First-principles data

formula  space group  functional  remark  result
Rb4FeBi2  P63/mmc  DFT-PBE  another spin order may be lower  total spin moment 3.32 μB per formula unit
Ti6PtIn  Pm-3  DFT-r2SCAN  -  total magnetic moment 0.00 μB per formula unit
Ta2NbB6  R-3m  DFT-r2SCAN  -  net moment 0.00 μB/formula unit
Ru2FeSn  Fm-3m  DFT-r2SCAN  -  net moment per formula unit 4.35 μB
ZrMn6GaPb5  P-6m2  DFT-HSE06  not the ground state  total magnetic moment per formula unit 23.43 μB
Nb2CrMn3  R-3m  DFT-r2SCAN  -  magnetic moment per formula unit 4.63 μB
LiH3As2O7  P-1  DFT-r2SCAN  -  magnetic moment per formula unit 0.00 μB
MnSe  R-3m  DFT-r2SCAN  -  net magnetic moment 0.00 μB/formula unit
Sr3SnCl8  I4/mmm  DFT-r2SCAN  -  magnetic moment 0.00 μB per formula unit
HgSc2O4  Fd-3m  DFT-PBE  -  total magnetic moment 0.00 μB/formula unit
Ti3SnO8  C2/m  B3LYP  -  net magnetic moment 0.00 μB per formula unit
InAlTe2  I4cm  r²SCAN+rVV10  -  total magnetic moment 0.00 μB per formula unit
KSmS2  R-3m  DFT-HSE06  other calculations of this phase find no net moment  magnetic moment 5.0 μB per formula unit
PtTe2  P-3m1  rev-vdW-DF2  -  net moment 0.00 μB/formula unit
Li2TaMoCo4  P4/mmm  DFT-PBEsol  -  net moment per formula unit 0.00 μB
NaMgAs  P4/nmm  HSEsol  -  net magnetisation per formula unit 0.00 μB
TiFeCoSi  Fm-3m  DFT-r2SCAN  the magnetic order is undecided  magnetic moment 0.00 μB per formula unit
LiPdCu4  Cmmm  DFT-r2SCAN  -  magnetic moment 0.00 μB per formula unit
Fe2Rh5Cu  I4/mmm  BEEF-vdW  -  magnetic moment per formula unit 0.00 μB
Rb3CuTiS4  C2  DFT (LDA)  -  net moment per formula unit 0.00 μB
GdOF  R-3m  DFT-r2SCAN  other calculations of this phase find no net moment  magnetic moment 7.00 μB per formula unit
LiAlMo2O8  P-1  HSEsol  -  total magnetic moment 0.00 μB/formula unit
Na2ZnIn2S5  C2/m  r²SCAN+rVV10  -  magnetic moment 0.00 μB per formula unit
Rb3Cu2VCl9  P-3m1  r²SCAN+U+rVV10  -  magnetic moment 3.0 μB per formula unit